magnesium niobium oxide (MgNbO3) (Cmcm, #63); PBEsol; conventional cell volume: 305.0 Å³; number of atoms in the cell: 20
V-Al compound V2Al (I4/mmm, #139); HSEsol; conventional cell volume: 81.60 Å³; number of atoms in the cell: 6
potassium thallium cerium selenide (K3TlCe2Se6) (C2/m, #12); r2SCAN+rVV10; conventional cell volume (Z = 2): 739.4 Å³; volume per atom: 30.81 Å³
indium gallium boride (InGaB4) (Immm, #71); r2SCAN; conventional cell volume: 127.6 Å³; number of formula units Z: 2; volume per atom: 10.63 Å³
indium(I) iodide (Cmcm, #63); PBEsol; conventional cell volume: 277.2 Å³; number of formula units Z: 4; volume per atom: 34.65 Å³
Y6CSb2S3 (C2/m, #12); SG4; conventional cell volume: 553.7 Å³; number of formula units Z: 2; volume per atom: 23.07 Å³
tetragonal ADA (ammonium dihydrogen arsenate); AM05; conventional cell volume (Z = 4): 476.6 Å³
ZnIn4P4S (R3m, #160); r2SCAN+rVV10; conventional cell volume (hexagonal axes, Z = 3): 732.9 Å³
InBPAs (R3m, #160); PET-OMat-S (machine-learned potential); conventional cell volume (hexagonal axes): 238.8 Å³; number of formula units Z: 3
GeBiSbSe4 (I-4m2); rSCAN; conventional cell volume: 375.4 Å³; number of atoms in the cell: 14
Y-Pt-Al compound Y2PtAl (Amm2, #38); PBEsol; conventional cell volume (8 atoms): 181.1 Å³
PbB2HfSe6 (R-3, #148); HSE06; conventional cell volume (hexagonal axes): 762.9 Å³; number of formula units Z: 3; volume per atom: 25.43 Å³
copper(II) hexafluorotitanate (P-1, #2); r2SCAN; conventional cell volume (8 atoms): 101.1 Å³; volume per atom: 12.64 Å³
TaVRu2 (Fm-3m); r2SCAN; conventional cell volume: 237.1 Å³; number of atoms in the cell: 16; volume per atom: 14.82 Å³
ZnAu2SnTeS3 (Cm, #8); r2SCAN+rVV10; conventional cell volume (16 atoms): 388.3 Å³; volume per atom: 24.27 Å³
Au2S (Pn-3m); r2SCAN; conventional cell volume: 146.9 Å³; number of atoms in the cell: 6
thallium hexafluoroaluminate (C2/m, #12); r2SCAN+rVV10; conventional cell volume (20 atoms): 334.0 Å³; volume per atom: 16.70 Å³
Mn-Pt-Ni compound Mn4Pt4Ni (I4/mmm, #139); PBEsol (remark: not the ground state); conventional cell volume (Z = 2): 245.4 Å³
strontium titanium lead oxide (Sr2TiPbO6) (Fm-3m, #225); SevenNet-l3i5 (machine-learned potential); conventional cell volume: 557.6 Å³; number of formula units Z: 4; volume per atom: 13.94 Å³
Bi2Sb4O8Te (P-1); PBEsol; conventional cell volume: 298.3 Å³; number of atoms in the cell: 15; volume per atom: 19.88 Å³
Sc2NO (C2/c, #15); PBEsol; conventional cell volume (32 atoms): 349.6 Å³
HfV2TaC4 (Pmm2); SOGGA; conventional cell volume (8 atoms): 81.20 Å³; volume per atom: 10.15 Å³
V-Ta compound VTa (P4/nmm, #129); HSE06; conventional cell volume (Z = 2): 62.82 Å³
Ti12In3Sb (Pmmm); r2SCAN; conventional cell volume: 288.6 Å³; number of atoms in the cell: 16
MgSbO(PO4) (C2/c); r2SCAN+U+rVV10; conventional cell volume: 764.2 Å³; number of atoms in the cell: 64; volume per atom: 11.94 Å³
MgScHf (P4/nmm); PBEsol; conventional cell volume: 133.3 Å³; number of formula units Z: 2
ScAgTe2O8 (Cmmm, #65); PBEsol; conventional cell volume: 302.0 Å³; number of atoms in the cell: 24
Co-Ni compound CoNi4 (I4/m, #87); MEAM (force field); conventional cell volume: 109.8 Å³; number of formula units Z: 2; volume per atom: 10.98 Å³
P2O3S2 (P321, #150); r2SCAN+rVV10; conventional cell volume (7 atoms): 137.6 Å³
Sc-Ag-Hg-Al compound Sc4Ag2HgAl (R-3m, #166); PET-OMat-S (machine-learned potential); conventional cell volume (hexagonal axes, 24 atoms): 495.3 Å³
lead tin selenide (PbSnSe2) (R3m, #160); optB88-vdW; conventional cell volume (hexagonal axes, Z = 3): 355.9 Å³
Al31Si16SbTe16 (P2); HSEsol; conventional cell volume (64 atoms): 1668 Å³